Calculations on Fe3 Pd2 Pt1 (space group Cmmm, No. 65) with DFT-r2SCAN yield a Fermi-level DOS projected onto Fe 3d orbitals (per eV per Fe atom) of 0.79, a Fermi-level DOS projected onto Pd 4d orbitals (per eV per Pd atom) of 0.17 and a Fermi-level DOS projected onto Pt 5d orbitals (per eV per Pt atom) of 0.18.
With DFT-r2SCAN, we obtain for Au6 Hf1 Pd1 (space group C2/m, No. 12) an ε2 at 3 eV excluding the intraband (Drude) term of 16 and an ε2 at 5 eV excluding the intraband (Drude) term of 7.4.
Calculations on Sn1 Zr3 (space group Pm-3m, No. 221) with DFT-r2SCAN yield a modulus of rigidity (G) of 41.2 GPa, an elastic modulus (E) of 109 GPa, a Poisson's ratio (μ) of 0.33, a ρ of 7.31 g/cm3, a B of 105 GPa and a universal anisotropy index A^U of 3.4.
With r2SCAN+D4, we obtain for Mo2 P3 Te2 W2 (space group R3m, No. 160) a modulus of rigidity (G) of 55 GPa and an elastic modulus (E) of 135 GPa.
Calculations on Fe1 Pt3 (space group P63/mmc, No. 194) with DFT-r2SCAN yield a real dielectric function ε1(633 nm) of -7.5 and an Im(ε) at 633 nm of 43.
With r2SCAN with HSE06 band edges, we obtain for YSi deposited on Si(110), with Li segregated at the interface (remark: this method failed its lab check) an n-SBH of 0.50 eV and a p-SBH of 0.62 eV.
With DFT-HSE06, we obtain for F5 K1 Li1 O1 Rb1 Ti1 (space group Imm2, No. 44) (remark: without LO-TO splitting) a highest-frequency Γ mode without LO–TO splitting of 913 cm⁻¹.
Calculations on Bi1 F5 N2 (space group Immm, No. 71) (biaxial ε∥ = +1.5%, (100) plane) with HSE06+D3 yield a calculated band-gap energy of 4.49 eV.
With r2SCAN+rVV10, we obtain for amorphous Hf12.8Zr9.9Y7.1Sc5.7O64.5 (remark: a learned potential made the glass) a mass density of 6.66 g/cm3.
Calculations on interstitial H in CaGeO3 (space group I41/a) with DD-RSH-CAM yield a (1+/1−) transition level above the valence band of 5.70 eV and a (1+/1−) transition level below the conduction band of 0.70 eV.
Calculations on C18H13Br3N2O (space group P-1) with r2SCAN+rVV10 yield a ΔEf of -0.02 eV/atom.
With r2SCAN with HSE06's shift, we obtain for amorphous Al41Si29Ge18B12 oxide (remark: a learned potential made the glass) a calculated E_Tauc of 5.196 eV and a refractive index (633 nm) of 1.574.